Simulation summary

Task: estimate the r²SCAN result for Cu3VO6 (Cmc21).
Answer: largest atomic magnetic moment 0.64 μB, magnetization 0.00 T and energy gain of the FM state over the most stable alternative spin configuration -2 meV per magnetic atom

Task: estimate the r²SCAN result for NaLiCuOF2 (P1) (remark: the magnetic order is undecided).
Answer: largest atomic magnetic moment 0.67 μB, magnetization 0.19 T, magnitude of the spin polarisation P at the Fermi energy 4 % and energy gain of the FM state over the most stable alternative spin configuration 0.0 meV per magnetic atom

When MnRhP (P-62m) is measured, the saturation moment per atom is 1 μB (Fe2P type).
Q: What does r²SCAN give for MnRhP (P-62m)?
A: The largest atomic magnetic moment is 3.68 μB, the magnetization is 0.00 T, the magnitude of the spin polarisation P at the Fermi energy is 0.00 % and the energy gain of the FM state over the most stable alternative spin configuration is -9 meV per magnetic atom.

Task: estimate the r²SCAN result for Cu2GeO5 (P1).
Answer: largest atomic magnetic moment 0.65 μB, magnetization 0.00 T, magnitude of the spin polarisation P at the Fermi energy 0.00 % and energy gain of the FM state over the most stable alternative spin configuration -46 meV per magnetic atom

Q: What does r²SCAN give for Cs4PaO5 (I4) (remark: the magnetic order is undecided)?
A: The largest atomic magnetic moment is 0.18 μB, the magnetization is 0.05 T and the energy gain of the FM state over the most stable alternative spin configuration is 0.0 meV per magnetic atom.

Q: What does r²SCAN+U+rVV10 give for TiW2O7 (P-1)?
A: The largest atomic magnetic moment is 0.67 μB, the magnetization is 0.00 T and the energy gain of the FM state over the most stable alternative spin configuration is -124 meV per magnetic atom.

Task: estimate the r²SCAN result for Y4CoPd11 (I4/mmm) (remark: the magnetic order is undecided).
Answer: largest atomic magnetic moment 1.93 μB, magnetization 0.09 T, magnitude of the spin polarisation P at the Fermi energy 11 % and energy gain of the FM state over the most stable alternative spin configuration 2 meV per magnetic atom

Q: What does r²SCAN+rVV10 give for Bi2ZnFeTe5 (P-1)?
A: The largest atomic magnetic moment is 3.08 μB, the magnetization is 0.00 T and the energy gain of the FM state over the most stable alternative spin configuration is -205 meV per magnetic atom.

Q: What does r²SCAN give for MnCo2Ir (P4/mmm)?
A: The largest atomic magnetic moment is 3.58 μB, the magnetization is 1.99 T, the magnitude of the spin polarisation P at the Fermi energy is 63 % and the energy gain of the FM state over the most stable alternative spin configuration is 91 meV per magnetic atom.

Task: estimate the r²SCANh result for Ba3Mo2O7 (I4/mmm).
Answer: largest atomic magnetic moment 0.94 μB and magnetization 0.00 T

Q: What does r²SCAN give for Cr3Mn3In2 (P-4m2)?
A: The largest atomic magnetic moment is 3.93 μB, the magnetization is 0.71 T, the magnitude of the spin polarisation P at the Fermi energy is 2 % and the energy gain of the FM state over the most stable alternative spin configuration is -456 meV per magnetic atom.

Q: What does r²SCAN give for Ti8O15 (C2/m)?
A: The largest atomic magnetic moment is 0.45 μB, the magnetization is 0.02 T, the magnitude of the spin polarisation P at the Fermi energy is 61 % and the energy gain of the FM state over the most stable alternative spin configuration is -20 meV per magnetic atom.